According to DFT (PBEsol), FeAuNi2 in Pmma has a unit-cell volume (Z = 2) of 99.58 Å³ and a volume per atom of 12.45 Å³.
According to MACE-MPA-0 (machine-learned potential), NaLiBi₂Hf₄O₁₂ in Pm, #6 has a cell volume of 264.0 Å³ and a number of formula units Z of 1.
At the GFN1-xTB (tight binding) level, Ga6P2As3Sb in Pmm2 shows a unit cell volume (12 atoms) of 290.7 Å³ and a volume per atom of 24.22 Å³.
According to MACE-MPA-0 (machine-learned potential), Ti₂ScN in P6₃/mmc, #194 has a cell volume V (Z = 2) of 119.7 Å³.
At the SG4 level, Rb3TeH in Pm-3m shows a cell volume V of 171.7 Å³ and a number of formula units Z of 1.
At the hybrid DFT (HSE06) level, KPO3 in Pnma shows a unit-cell volume (Z = 4) of 334.4 Å³ and a volume per atom of 16.72 Å³.
According to DFT (r2SCAN), GeSi5C6 in P3m1 has a unit cell volume of 127.1 Å³ and a number of formula units Z of 1.
According to DFT (r2SCAN), YRu₂ in P6₃/mmc, #194 has a volume of the conventional unit cell of 211.4 Å³ and a number of atoms in the cell of 12.